First-principles data

crystal & symmetry & case & method & remark & result & experiment \\
\hline
GaMnNi$_2$ & No. 139 & - & PBEsol+DMFT at 600 K with a fixed double counting, paramagnetic & - & DMFT bandgap E$_g$ in the PM phase 0.0 eV; largest DMFT instantaneous on-site magnetic moment (z component) 3.63 μ_B; local magnetic moment at long times in dynamical mean-field theory 3.46 μ_B & GaMnNi2 (phase not stated): band gap = 0 eV (metallic, no gap) \\
Cu$_2$V$_2$Ca$_3$P$_4$ & No. 164 & - & r2SCAN + SOC & - & orbital moment of V for c-axis magnetisation -0.014 μ_B; V orbital moment for magnetization along the a axis -0.020 μ_B & - \\
Al$_2$GaPt$_5$ & No. 55 & - & r2SCAN & - & heat of formation -0.83 eV per atom & - \\
InZnZrMg & No. 47 & - & r2SCAN & - & single-crystal elastic constant C44 65.1 GPa; single-crystal elastic constant C55 65.3 GPa; single-crystal elastic constant C66 75.3 GPa & - \\
NiMgO$_3$(10$\bar{1}$4) surface & No. 148 & O-terminated, with 2 O beneath & r2SCAN+U & - & change in distance of the outermost O atoms from the slab midplane on relaxation -0.07 Å & - \\
KPrS$_2$(10$\bar{1}$4) (R$\bar{3}$m)/barium titanate (11$\bar{2}$0) (R3m) stack & - & - & r2SCAN+rVV10 with HSE06 band edges & 4f levels left out & valence band offset (KPrS$_2$ relative to BaTiO$_3$) 1.92 eV; conduction band offset (KPrS$_2$ relative to BaTiO$_3$) 1.33 eV & - \\
V$_2$Sc$_5$BeLiN$_8$ & No. 156 & double counting: fixed, bands: r2scan, kelvin: 600 & r2SCAN+DMFT at 600 K with a fixed double counting & - & smaller of the magnetic-ion shares of the valence and conduction band edge states in DMFT, taken as 0 when no gap exists or a wide band sets it 0.00 % & - \\
WV$_3$Ta$_2$ & No. 166 & neutral vanadium monovacancy, 24-atom cell & r2SCAN & - & mean outward NN displacement Δr around the defect -0.130 Å; maximum displacement of a host atom from its unrelaxed position 0.170 Å & - \\
Sn$_2$Sc & No. 141 & - & PBEsol + SOC & - & plasma frequency along the a axis 4.7 eV; c-axis plasma frequency 2.7 eV & - \\
Bi$_4$SiSe$_7$ & No. 164 & conduction-band electrons & r2SCAN + SOC & The undoped crystal's own electrons and holes change the coefficient by 10 μV/K or more up to 10¹⁸ per cm³ at 300 K, up to 10¹⁹ at 600 K and up to 10²⁰ at 900 K, and the second set's often at heavier doping and lower temperature too. Those values hang on the gap, and on giving electrons and holes the same relaxation time. r2SCAN usually makes a gap too narrow. HSE06 gives these bands a gap of 0.22 eV & S at carrier concentration 1e+18 cm⁻³ and T = 900 K -89 uV/K; S at carrier concentration 1e+19 cm⁻³ and T = 900 K -96 uV/K; S at carrier concentration 1e+20 cm⁻³ and T = 900 K -117 uV/K & - \\
Zn8TeSe2S5 & P-42m & - & r2SCAN & - & heat of formation -0.87 eV per atom & - \\
GaIn$_2$Cu$_3$Se$_6$ & No. 5 & - & r2SCAN & - & lattice contribution to the thermal conductivity along a at 300 K (Boltzmann transport, r2SCAN functional) 5.40 W/m-K; b-axis lattice thermal conductivity at 300 K from the Boltzmann transport equation with r2SCAN 5.76 W/m-K; c-axis phonon thermal conductivity κ$_{ph}$ at T = 300 K (Boltzmann transport equation, r²SCAN meta-GGA) 5.63 W/m-K; κ-weighted median phonon MFP (r2SCAN, BTE, 300 K) 221.2 nm; direction-averaged phonon thermal conductivity of the isotopically pure crystal at 300 K from the Boltzmann transport equation with r2SCAN 5.62 W/m-K; 4-phonon to total scattering rate ratio τ$_{4ph}$⁻¹/τ$_{tot}$⁻¹ for heat-carrying modes at 300 K (r2SCAN) 16 % & - \\
FeSiO3 & Pbca & - & r2SCAN+U & - & K$_0$ 93 GPa & bulk modulus = 100 GPa (orthoferrosilite) \\
TbKS$_2$ & No. 166 & phosphorus incorporated on the sulfur sublattice & r2SCAN+rVV10 with HSE06 band edges & further charges may be stable; 4f levels left out & (3+/2+) charge transition level above the VBM 0.52 eV; (3+/2+) charge transition level below the CBM 2.67 eV; (0/-) charge transition level above the VBM 1.49 eV; (0/-) charge transition level below the CBM 1.70 eV & - \\
BiPt$_4$Hf$_4$Sb$_3$ & No. 42 & - & rVV10 & - & heat of formation -0.57 eV per atom & - \\
Fe3(HPO4)4·4H2O & P21/c & - & r2SCAN+U & - & average atomic basin volume of iron from Bader analysis 8.3 Å^3; average atomic basin volume of hydrogen from Bader analysis 1.7 Å^3; average atomic basin volume of phosphorus from Bader analysis 2.8 Å^3; average atomic basin volume of oxygen from Bader analysis 15.5 Å^3 & - \\
Fm-3m Pd(100) on Cmcm InVO4(011) & - & - & r2SCAN+rVV10 with HSE06 band edges & this method failed a lab check: a barrier's change between two metals on one substrate & φ$_{Bn}$ 1.34 eV; φ$_{Bp}$ 3.30 eV & - \\
PmSrKBr$_6$ & No. 163 & - & HSE06 & 4f levels left out & calculated electronic band gap 5.45 eV & - \\
InMgAs & No. 166 & - & r2SCAN+rVV10 & - & interband ε$_2$ at 3 eV 16; interband ε$_2$ at 5 eV 7.7 & - \\
UCa$_3$O$_6$ & No. 148 & free holes & HSE06 + SOC & - & S at carrier concentration 1e+18 cm⁻³ and T = 900 K 776 uV/K; S at carrier concentration 1e+19 cm⁻³ and T = 900 K 577 uV/K; S at carrier concentration 1e+20 cm⁻³ and T = 900 K 379 uV/K; S at carrier concentration 1e+21 cm⁻³ and T = 900 K 185 uV/K & - \\
TiSb(210) surface & No. 198 & - & r2SCAN & - & E$_{surf}$ 1.07 J m-2 & - \\
NiYLaS$_5$ & No. 14 & - & r2SCAN+rVV10 & - & mean atomic volume 20.1 Å^3/atom & - \\
ScGeBiTe$_4$ & - & freestanding sheet, +0.5% biaxial strain in its plane & r2SCAN & - & hole effective mass (harmonic mean over directions) 0.462 m_0; energy relative to the unstrained structure 0.303 meV atom⁻¹; average in-plane stress σ$_{2D}$ (+ tensile, − compressive) 0.566 N/m & - \\
Sc2TaWC4 & P2/m, No. 10 & - & r2SCAN & - & calculated energy gap including spin-orbit interaction 0.00 eV & - \\
SnGaInY & No. 47 & - & r2SCAN & - & principal EFG component V$_{zz}$ at the Ga site 7.57 ×10²¹ V/m²; asymmetry parameter of the electric field gradient at Ga 0.43; absolute value of the nuclear quadrupole coupling constant of gallium 31.3 MHz; max. NQR freq. (Ga) 16.1 MHz; principal EFG component V$_{zz}$ at the Sn site 14.9 ×10²¹ V/m²; asymmetry parameter of the electric field gradient at Sn 0.02 & - \\
α-CuI$_2$O$_6$(100) surface & - & O-terminated, with O and O beneath, from the bulk band edges & r2SCAN & - & surface electron affinity χ 5.59 eV & - \\
Ga$_2$LiSc & No. 166 & on the lattice of ScCuGa2 & r2SCAN & - & resistivity–mean free path product in the basal plane 16.53 10⁻¹⁶ Ω m²; product of resistivity and electron mean free path along the c direction 15.02 10⁻¹⁶ Ω m² & - \\
MoNd$_3$O$_7$ & No. 19 & - & r2SCAN+U & - & Pugh's ratio B/G 1.92; P-wave velocity V$_P$ 5.50 km s⁻¹; transverse sound velocity 3.05 km s⁻¹; average sound speed v$_{avg}$ 3.40 km s⁻¹; T$_D$ 417 K; κ$_{min}$ 1.1 W/m-K & - \\
Tl$_2$Cs$_2$TeSe$_2$ & No. 12 & - & r2SCAN + SOC & - & electronic band gap at the r2SCAN+SOC level 0.47 eV & - \\
RhMg$_3$Y(10$\bar{1}$) surface & No. 11 & - & r2SCAN & - & WF 3.32 eV & - \\
Cu$_2$CeLa$_3$O$_8$ & No. 99 & - & r2SCAN+U & - & La 5d orbital occupancy per atom 1.2; lanthanum 5d band centre (filled states only, Fermi level at zero) -3.80 eV; La 4f orbital occupancy per atom 0.2; lanthanum 4f band centre (filled states only, Fermi level at zero) -2.78 eV; Ce 5d orbital occupancy per atom 1.4; cerium 5d band centre (filled states only, Fermi level at zero) -4.32 eV & - \\
Lu$_2$BaS$_4$ & No. 62 & - & r2SCAN & - & total magnetic moment per atom 0.00 μB/atom & - \\